First-principles data

Crystal, Space group, System, Method, Remark, Computed band gap [eV]
Sc3Cu4Ga2, C2/m, -, DFT-r2SCAN, -, 0.0
Cs3TaPo4, "I-43m, no. 217", -, DFT-r2SCAN, -, 1.6
NaInCl4, "C2/m, no. 12", -, r2SCAN+rVV10, -, 3.7
Ba3Rh2Ga9, Immm, -, DFT-r2SCAN, -, 0.0
Sr2CaUP4, "P2/m, no. 10", -, DFT-HSE06, -, 0.5
WIr2Al8 (0 0 1) surface, "Immm, no. 71", 11.0 Å thick layer, DFT-HSE06, -, 0.0
ordered Co2Ge0.5Si0.5, "P4/mmm, no. 123", with the lattice vectors of Pt4GeSi, DFT-HSE06, doubtful: the cell isn't fully relaxed, 0.0
Ca2Ir2Sn, "C2/c, no. 15", -, DFT-r2SCAN, -, 0.0
Ba2ZnH6, "P-3m1, no. 164", -, DD-PBE0, -, 2.8
LaMg3Bi3, "P6_3/m, no. 176", -, r2SCAN+rVV10, -, 0.7
AgMgBeAlTe4, "I-4, no. 82", -, DD-RSH-CAM with spin-orbit coupling, -, 2.9
Cd3SSe2 (0 1 0) surface, "Cc, no. 9", 12.7 Å thick layer, HISS, -, 2.5